SrSiN₂ (Cmce) by r2SCAN -> electron density of states mass 0.71 m_e, effective density of conduction states at 300 K 1.5e+19 per cm³, distance to the next conduction band 0.42 eV, hole mass 0.97 m_e, hole density of states mass 1.4 m_e, effective density of valence states at 300 K 4e+19 per cm³
double perovskite LiLa₂MoO₆ by r2SCAN+U -> electron density of states mass 2.9 m_e, effective density of conduction states at 300 K 1.2e+20 per cm³, distance to the next conduction band of its spin 0.00 eV, distance to the conduction bottom of the other spin 0.46 eV, hole mass 9.7 m_e, hole density of states mass 6.9 m_e
RbNaUBr₆ (P3̄1c) by r2SCAN+U -> electron density of states mass 14 m_e, effective density of conduction states at 300 K 1.3e+21 per cm³, distance to the next conduction band of its spin 0.00 eV, distance to the conduction bottom of the other spin 1.00 eV, hole mass 24 m_e, hole density of states mass 14 m_e
Sr₂MnN₃ (P1̄) by r2SCAN -> electron density of states mass 3.9 m_e, effective density of conduction states at 300 K 2e+20 per cm³, distance to the next conduction band of its spin 0.08 eV, hole mass 2.2 m_e, hole density of states mass 5.5 m_e, effective density of valence states at 300 K 3.2e+20 per cm³
Eu2TeI2 (P-3m1) by r2SCAN+rVV10 -> electron density of states mass 0.69 m_e, effective density of conduction states at 300 K 1.4e+19 per cm³, distance to the next conduction band of its spin 1.55 eV, distance to the conduction bottom of the other spin 0.47 eV, hole mass 5.8 m_e, hole density of states mass 5.3 m_e
BaNi₂(AsO₄)₂ (R3̄) by r2SCAN+U -> electron density of states mass 0.43 m_e, effective density of conduction states at 300 K 7.1e+18 per cm³, distance to the next conduction band of its spin 0.46 eV, hole mass 6.3 m_e, hole density of states mass 5.5 m_e, effective density of valence states at 300 K 3.2e+20 per cm³
Na₂AgNiF₆ (P2₁/c) by r2SCAN+U -> electron density of states mass 3.7 m_e, effective density of conduction states at 300 K 1.8e+20 per cm³, distance to the next conduction band of its spin 0.00 eV, distance to the conduction bottom of the other spin 3.69 eV, hole mass 1.8 m_e, hole density of states mass 1.5 m_e
Ba₃(BO₃)As (P6₃/mmc) by r2SCAN -> electron density of states mass 1.9 m_e, effective density of conduction states at 300 K 6.6e+19 per cm³, distance to the next conduction band 0.00 eV, hole mass 0.77 m_e, hole density of states mass 3.8 m_e, effective density of valence states at 300 K 1.8e+20 per cm³
2H-cuprous ferrite by r2SCAN+U -> electron density of states mass 7.4 m_e, effective density of conduction states at 300 K 5e+20 per cm³, distance to the next conduction band of its spin 0.00 eV, hole mass 5.0 m_e, hole density of states mass 15 m_e, effective density of valence states at 300 K 1.5e+21 per cm³